{"compound": "wurtzite GaN", "system": "neutral Ga vacancy, Ga-rich", "method": "DFT-r2SCAN", "formation enthalpy [eV]": 7.45}
{"compound": "Sc4Bi2SbSe", "space_group": "P2/m", "method": "r2SCAN+rVV10", "plasma energy ħω_p [eV]": 3.37, "RMS Fermi velocity [×10⁵ m/s]": 5.78, "resistivity–mean free path product (ρλ) [×10⁻¹⁶ Ω m²]": 25.2, "plasma frequency along the direction where it is lowest [eV]": 3.23, "maximum plasma energy ħω_p [eV]": 3.49, "ρλ along the most favorable axis [×10⁻¹⁶ Ω m²]": 23.8}
{"compound": "Cr3Ni12In", "space_group": "P4/mmm", "method": "DFT-r2SCAN", "EFG tensor eigenvalue Vzz for In [×10²¹ V/m²]": 1.34, "asymmetry parameter of the electric field gradient at In": 0.00, "absolute value of the nuclear quadrupole coupling constant of indium [MHz]": 25.1, "position of the highest-frequency peak in the indium NQR spectrum [MHz]": 4.18}
{"compound": "V4NiAuC2", "space_group": "P-6m2", "method": "r2SCAN with spin–orbit coupling", "μ_orb of Ni (spins ∥ c) [Bohr magnetons]": 0.015}
{"compound": "LaAgAl5", "space_group": "P4/mmm", "method": "DFT-r2SCAN", "K0 [GPa]": 71}
{"compound": "Tl4CaPu3O12", "space_group": "Im-3m", "method": "r2SCAN+U", "nearest-neighbour bond length d(Pu–O) [Å]": 1.92, "nearest-neighbour bond length d(Ca–O) [Å]": 2.39, "nearest-neighbour bond length d(Tl–O) [Å]": 3.04}
{"compound": "Sc4IrCu2Al", "space_group": "R-3m", "method": "DFT-PBEsol", "K0 [GPa]": 107}
{"compound": "AgGa15Bi8P8", "space_group": "C2", "method": "r2SCAN+rVV10", "G [GPa]": 27, "Young's modulus [GPa]": 72}
{"compound": "Cs3Tb2DyS6", "space_group": "C2/m", "system": "Tb-on-Dy antisite", "method": "r2SCAN+rVV10 with HSE06 band edges", "non-4f unpaired-electron count for net charge +1": 1, "non-4f unpaired-electron count for net charge 0": 0.00}
{"compound": "CaZnSi2O6 clinopyroxene", "method": "r2SCAN with HSE06 band edges", "remark": "only lower bounds", "p-type Fermi-level pinning energy relative to the valence band maximum [eV]": 1.26, "n-type doping limit (E_CBM − EF) [eV]": 1.65}
{"compound": "MnZrTe3", "space_group": "P21/m", "method": "r2SCAN+rVV10", "G [GPa]": 28.3, "Young's modulus [GPa]": 72.9, "lateral contraction ratio ν": 0.29, "density [g/cm³]": 6.58, "incompressibility K [GPa]": 53.5, "universal elastic anisotropy index": 1.3}
{"compound": "Mn2Fe5Ni", "space_group": "Imm2", "method": "DFT-PBEsol", "magnetic moment per atom [μB per atom]": 0.36}